With PET-OMAD-S (machine-learned potential), we obtain for ScGaAlN3 (space group P-3m1, No. 164) a cell volume V (12 atoms) of 115.4 Å³.